DFT results

Crystal	Space group	System	Method	Remark	Result
amorphous W72Y15N13	-	-	r2SCAN	a learned potential made the glass; the alloy has partly unmixed; this method failed its lab check	thermal conductivity (electronic + lattice) at 300 K 4.26 W/m-K; κ_el(300 K) 3.77 W/m-K; κ_L(300 K) 0.49 W/m-K
monoclinic Sc₂Si₂O₇ (010) on rhombohedral Sb₂TeSe₂ (0001)	-	-	r²SCAN+rVV10 with HSE06 band edges	-	valence band offset of Sc₂Si₂O₇ with respect to Sb₂TeSe₂ -2.21 eV; conduction band offset of Sc₂Si₂O₇ with respect to Sb₂TeSe₂ 3.67 eV
Nd3Mg2Sb3O14	R-3m	-	r2SCAN	-	bulk modulus B 167 GPa
interface of Al₀.₉₃₇₅Ga₀.₀₆₂₅Sb with Al₀.₁₂₅Ga₀.₈₇₅Sb on InAs(110)	-	-	HSE06 with spin–orbit coupling	-	conduction band offset of Al₀.₁₂₅Ga₀.₈₇₅Sb with respect to Al₀.₉₃₇₅Ga₀.₀₆₂₅Sb -0.261 eV; valence band offset of Al₀.₉₃₇₅Ga₀.₀₆₂₅Sb with respect to Al₀.₁₂₅Ga₀.₈₇₅Sb -0.343 eV; calculated bandgap of Al₀.₉₃₇₅Ga₀.₀₆₂₅Sb 1.34 eV; calculated bandgap of Al₀.₁₂₅Ga₀.₈₇₅Sb 0.741 eV
NaRe₂O₆	Fm3̄m	-	PBEsol	-	calculated E_g 0.00 eV
NaFe(SeO₄)₂	C2/m	-	r²SCAN+U	-	magnetization M 0.00 Bohr magnetons per atom
sodium aluminate (NaAlO₂)	P6₃/mmc	temperature: 300, grain: 2	r2SCAN	-	phonon thermal conductivity along the c axis at 300 K from r2SCAN Boltzmann transport calculations 13.16 W/m-K
ZrAgAu₂	Pmmn	-	r2SCAN	-	Drude plasma energy ħΩ_p 4.46 eV; root-mean-square Fermi velocity 5.20 ×10⁵ m/s; interconnect figure of merit ρλ 13.8 ×10⁻¹⁶ Ω m²; minimum plasma frequency 3.75 eV; largest principal plasma frequency 5.29 eV; ρλ product along the best axis 9.78 ×10⁻¹⁶ Ω m²